First-principles data

TlAl(SO4)2 (01-12) in P-3m1, top layer O, then O, S, 2 O, O, TlAl, O and S, from the bulk band edges; DFT-r2SCAN; surface electron affinity (EA) 2.17 eV
Sc4ZrN4 in I4/m; DFT-r2SCAN; incompressibility 177 GPa
Cu3BrF4 in P-1; r2SCAN+U; formation enthalpy -1.45 eV atom⁻¹
La2RhPt3Si4 in C222, Ca replacing La, substituted fraction x = 1/6; DFT-HSE06; ΔE_sub 1.10 eV
ZnMn3O7·3H2O in R-3; r2SCAN+U+rVV10; average volume of zinc atoms by Bader partitioning 8.7 Å^3; average volume of manganese atoms by Bader partitioning 6.7 Å^3; average volume of oxygen atoms by Bader partitioning 12.6 Å^3; average volume of hydrogen atoms by Bader partitioning 1.6 Å^3
Lu2(CN2)3 in R-3c; DFT-r2SCAN; C–N nearest-neighbor distance 1.22 Å; Lu–N nearest-neighbor distance 2.28 Å
Ti6CoGa2 in P-62m; r2SCAN+rVV10; formation enthalpy -0.39 eV atom⁻¹
Fm-3m ZrC(100) on Cmce BaB2Se6(001); r2SCAN+rVV10 (remark: this method failed a lab check: work of separation); W_sep 0.53 J/m²
Si, substitutional Al dopant neighboring a substitutional Ga dopant; DFT-HSE06; binding energy of the complex (Fermi level at the valence band maximum, energy cost of separating the pair) 0.76 eV; binding energy of the complex (Fermi level in the middle of the gap, energy cost of separating the pair) -0.29 eV; binding energy of the complex (Fermi level at the conduction band minimum, energy cost of separating the pair) -0.67 eV; binding energy of the complex (neutral defects, energy cost of separating the pair) 0.76 eV
ScRhSn4 in I4/mcm; DFT-r2SCAN; average volume of scandium atoms by Bader partitioning 12.6 Å^3; average volume of rhodium atoms by Bader partitioning 20.1 Å^3; average volume of tin atoms by Bader partitioning 25.9 Å^3
SrPd4In2 in I4/mcm; DFT-r2SCAN; mean atoms-in-molecules (AIM) charge on Sr 1.41 e; mean atoms-in-molecules (AIM) charge on Pd -0.60 e; mean atoms-in-molecules (AIM) charge on In 0.51 e
C16H12BrFO2S in P-1; r2SCAN+rVV10 shifted to the HSE06 gap; principal refractive index at 589 nm (37° from a) 1.72; refractive index n at 39° from [010] (λ = 589 nm) 1.81; refractive index (589 nm, 43° from c) 1.99
CoCrSbO6 in P42nm; r2SCAN+U; average electron effective mass 8.70 mₑ
Cd2HgSeTe2 in Cm; Stillinger-Weber (force field); VRH shear modulus G 20.36 GPa; E_VRH 53.18 GPa; Poisson's ratio (Voigt–Reuss–Hill average) 0.306; longitudinal sound velocity vl (polycrystalline) 3.316 km/s; S-wave velocity of the polycrystalline material 1.753 km/s; θD from the mean sound velocity 184.3 K
La6MnBi2 in P-62m; r2SCAN+rVV10; magnitude of e²qQ/h at the Bi site 34.6 MHz; Bi NQR frequency ν_NQR (highest line) 5.76 MHz
antiperovskite Sr3GeO in Pnma; r2SCAN + spin-orbit coupling (remark: The undoped crystal's own electrons and holes change the coefficient by 10 μV/K or more up to 10¹⁸ per cm³ at 600 K and up to 10¹⁹ at 900 K, and the second set's often at heavier doping and lower temperature too. Those values hang on the gap, and on giving electrons and holes the same relaxation time. r2SCAN usually makes a gap too narrow. HSE06 gives these bands a gap of 0.70 eV); ratio of electrical conductivity to relaxation time at 300 K without doping 3.4e-05 ×10¹⁸ per Ω m s; ratio of electrical conductivity to relaxation time at 600 K without doping 0.020 ×10¹⁸ per Ω m s; ratio of electrical conductivity to relaxation time at 900 K without doping 0.22 ×10¹⁸ per Ω m s